DFT (r2SCAN) gives ZrNiP in P63/mmc, No. 194 a solar absorptivity of a planar surface of 52 %, a plasmonic figure of merit −ε′/ε″ at 633 nm of 0.00, a R at 633 nm of 44 %, a ΔR between polarizations at 633 nm of 6 points and an E_p,mid/E_p,max of the three principal plasma energies of 0.84.

GW (G₀W₀@PBE) predicts that InBN2 in P-4m2, No. 115 (+1% biaxial strain in (110), no Poisson relaxation) has a calculated band-gap energy of 1.4 eV.